DFT results

KAc<sub>2</sub>AlO<sub>5</sub> (I4/mcm) by r2SCAN -> density-of-states mass of conduction electrons 0.47 m0, conduction-band effective DOS at 300 K 8.1e+18 cm⁻³, spacing of the two lowest CBs 0.28 eV, hole effective mass 1.2 m0, m<sub>dh</sub>* 5.0 m0, effective density of states in the valence band at 300 K 2.8e+20 cm⁻³
Cs<sub>2</sub>LiRhCl<sub>6</sub> (P-3m1) by r2SCAN+rVV10 -> density-of-states mass of conduction electrons 7.1 m0, conduction-band effective DOS at 300 K 4.8e+20 cm⁻³, spacing of the two lowest CBs 0.14 eV, hole effective mass 4.8 m0, m<sub>dh</sub>* 8.8 m0, effective density of states in the valence band at 300 K 6.5e+20 cm⁻³
NaBa<sub>3</sub>Y<sub>3</sub>Si<sub>6</sub>O<sub>20</sub> (Ama2) by r2SCAN -> density-of-states mass of conduction electrons 0.52 m0, conduction-band effective DOS at 300 K 9.4e+18 cm⁻³, spacing of the two lowest CBs 0.35 eV, hole effective mass 17 m0, m<sub>dh</sub>* 10 m0, effective density of states in the valence band at 300 K 8.4e+20 cm⁻³
RbCu<sub>2</sub>(SO<sub>4</sub>)<sub>2</sub>(OH)·H<sub>2</sub>O (Cm) by r2SCAN -> density-of-states mass of conduction electrons 24 m0, conduction-band effective DOS at 300 K 2.9e+21 cm⁻³, separation between the lowest conduction band and the next one of the same spin 3.35 eV, hole effective mass 8.1 m0, m<sub>dh</sub>* 7.5 m0, effective density of states in the valence band at 300 K 5.2e+20 cm⁻³
K2TbPuTe4 (P2/m) by r2SCAN+rVV10 -> density-of-states mass of conduction electrons 14 m0, conduction-band effective DOS at 300 K 1.3e+21 cm⁻³, separation between the lowest conduction band and the next one of the same spin 0.00 eV, hole effective mass 0.67 m0, m<sub>dh</sub>* 0.80 m0, effective density of states in the valence band at 300 K 1.8e+19 cm⁻³
Cs<sub>2</sub>LiCu<sub>3</sub>F<sub>12</sub> (R-3m) by r2SCAN -> density-of-states mass of conduction electrons 13 m0, conduction-band effective DOS at 300 K 1.2e+21 cm⁻³, separation between the lowest conduction band and the next one of the same spin 0.06 eV, hole effective mass 16 m0, m<sub>dh</sub>* 11 m0, effective density of states in the valence band at 300 K 8.6e+20 cm⁻³
C<sub>14</sub>H<sub>12</sub>BNO<sub>8</sub> (P-1) by r2SCAN+rVV10 -> density-of-states mass of conduction electrons 5.8 m0, conduction-band effective DOS at 300 K 3.5e+20 cm⁻³, spacing of the two lowest CBs 0.04 eV, hole effective mass 33 m0, m<sub>dh</sub>* 12 m0, effective density of states in the valence band at 300 K 1.1e+21 cm⁻³
WTeSe (P-6m2) by r2SCAN+rVV10 -> density-of-states mass of conduction electrons 1.5 m0, conduction-band effective DOS at 300 K 4.7e+19 cm⁻³, spacing of the two lowest CBs 0.96 eV, hole effective mass 0.79 m0, m<sub>dh</sub>* 1.5 m0, effective density of states in the valence band at 300 K 4.5e+19 cm⁻³
LaOS (Cmce) by r2SCAN -> density-of-states mass of conduction electrons 4.4 m0, conduction-band effective DOS at 300 K 2.3e+20 cm⁻³, spacing of the two lowest CBs 0.00 eV, hole effective mass 0.87 m0, m<sub>dh</sub>* 2.0 m0, effective density of states in the valence band at 300 K 7.1e+19 cm⁻³
Li<sub>3</sub>MnAmN<sub>3</sub> (R-3) by r2SCAN -> density-of-states mass of conduction electrons 7.3 m0, conduction-band effective DOS at 300 K 4.9e+20 cm⁻³, separation between the lowest conduction band and the next one of the same spin 0.18 eV, hole effective mass 3.5 m0, m<sub>dh</sub>* 14 m0, effective density of states in the valence band at 300 K 1.4e+21 cm⁻³
MnNbO<sub>3</sub>F (P2<sub>1</sub>/m) by r2SCAN+U -> density-of-states mass of conduction electrons 6.2 m0, conduction-band effective DOS at 300 K 3.9e+20 cm⁻³, separation between the lowest conduction band and the next one of the same spin 0.09 eV, hole effective mass 14 m0, m<sub>dh</sub>* 17 m0, effective density of states in the valence band at 300 K 1.7e+21 cm⁻³
K<sub>2</sub>UOS<sub>3</sub> (Immm) by r2SCAN+rVV10 -> density-of-states mass of conduction electrons 7.4 m0, conduction-band effective DOS at 300 K 5e+20 cm⁻³, spacing of the two lowest CBs 0.00 eV, hole effective mass 1.4 m0, m<sub>dh</sub>* 3.8 m0, effective density of states in the valence band at 300 K 1.9e+20 cm⁻³
K<sub>2</sub>HfSe<sub>3</sub> (C2/m) by r2SCAN+rVV10 -> density-of-states mass of conduction electrons 3.1 m0, conduction-band effective DOS at 300 K 1.4e+20 cm⁻³, spacing of the two lowest CBs 0.05 eV, hole effective mass 0.90 m0, m<sub>dh</sub>* 1.4 m0, effective density of states in the valence band at 300 K 4.1e+19 cm⁻³
Cs3AlGe2O7 (C2/c) by r2SCAN -> density-of-states mass of conduction electrons 0.43 m0, conduction-band effective DOS at 300 K 7e+18 cm⁻³, spacing of the two lowest CBs 1.54 eV, hole effective mass 19 m0, m<sub>dh</sub>* 17 m0, effective density of states in the valence band at 300 K 1.8e+21 cm⁻³
CaLaAgS<sub>3</sub> (Cmcm) by r2SCAN -> density-of-states mass of conduction electrons 1.5 m0, conduction-band effective DOS at 300 K 4.8e+19 cm⁻³, spacing of the two lowest CBs 0.07 eV, hole effective mass 1.6 m0, m<sub>dh</sub>* 1.7 m0, effective density of states in the valence band at 300 K 5.6e+19 cm⁻³
ordered Ba<sub>0.5</sub>Sr<sub>0.5</sub>O (P4/mmm) by r2SCAN -> density-of-states mass of conduction electrons 0.90 m0, conduction-band effective DOS at 300 K 2.2e+19 cm⁻³, spacing of the two lowest CBs 0.00 eV, hole effective mass 0.98 m0, m<sub>dh</sub>* 3.5 m0, effective density of states in the valence band at 300 K 1.6e+20 cm⁻³
Al<sub>2</sub>O<sub>3</sub> (Pm) by r2SCAN -> density-of-states mass of conduction electrons 0.45 m0, conduction-band effective DOS at 300 K 7.5e+18 cm⁻³, spacing of the two lowest CBs 2.43 eV, hole effective mass 8.6 m0, m<sub>dh</sub>* 8.8 m0, effective density of states in the valence band at 300 K 6.6e+20 cm⁻³
Sn<sub>2</sub>O(CN<sub>2</sub>) (Pccn) by r2SCAN -> density-of-states mass of conduction electrons 0.82 m0, conduction-band effective DOS at 300 K 1.9e+19 cm⁻³, spacing of the two lowest CBs 0.00 eV, hole effective mass 0.65 m0, m<sub>dh</sub>* 0.67 m0, effective density of states in the valence band at 300 K 1.4e+19 cm⁻³
Cu<sub>2</sub>GeO<sub>3</sub> (Cc) by r2SCAN -> density-of-states mass of conduction electrons 0.73 m0, conduction-band effective DOS at 300 K 1.6e+19 cm⁻³, spacing of the two lowest CBs 3.09 eV, hole effective mass 4.2 m0, m<sub>dh</sub>* 7.5 m0, effective density of states in the valence band at 300 K 5.1e+20 cm⁻³
C<sub>17</sub>H<sub>18</sub>FeO (P1) by r2SCAN+rVV10 -> density-of-states mass of conduction electrons 9.7 m0, conduction-band effective DOS at 300 K 7.6e+20 cm⁻³, spacing of the two lowest CBs 0.29 eV, m<sub>dh</sub>* 25 m0, effective density of states in the valence band at 300 K 3.1e+21 cm⁻³, valence-band separation E<sub>v1</sub> − E<sub>v2</sub> 0.01 eV
BaSeF<sub>6</sub> (R-3m) by r2SCAN -> density-of-states mass of conduction electrons 4.4 m0, conduction-band effective DOS at 300 K 2.3e+20 cm⁻³, spacing of the two lowest CBs 0.07 eV, hole effective mass 2.3 m0, m<sub>dh</sub>* 4.2 m0, effective density of states in the valence band at 300 K 2.2e+20 cm⁻³
ordered Ba<sub>0.5</sub>Sr<sub>1.5</sub>Sn (Pmc2<sub>1</sub>) by r2SCAN -> density-of-states mass of conduction electrons 0.28 m0, conduction-band effective DOS at 300 K 3.7e+18 cm⁻³, spacing of the two lowest CBs 0.64 eV, hole effective mass 0.41 m0, m<sub>dh</sub>* 0.78 m0, effective density of states in the valence band at 300 K 1.7e+19 cm⁻³
Mg<sub>2</sub>TiO<sub>2</sub>(BO<sub>3</sub>) (Pbam) by r2SCAN+U -> density-of-states mass of conduction electrons 6.2 m0, conduction-band effective DOS at 300 K 3.9e+20 cm⁻³, separation between the lowest conduction band and the next one of the same spin 0.00 eV, hole effective mass 26 m0, m<sub>dh</sub>* 26 m0, effective density of states in the valence band at 300 K 3.2e+21 cm⁻³
La<sub>2</sub>AlVO<sub>6</sub> (P2<sub>1</sub>/c) by r2SCAN+U -> density-of-states mass of conduction electrons 4.3 m0, conduction-band effective DOS at 300 K 2.3e+20 cm⁻³, separation between the lowest conduction band and the next one of the same spin 1.04 eV, hole effective mass 17 m0, m<sub>dh</sub>* 9.1 m0, effective density of states in the valence band at 300 K 6.9e+20 cm⁻³